DFT results

## NiP (Cmc2₁)
r²SCAN results
mass that the first step takes up as S: 35.8 %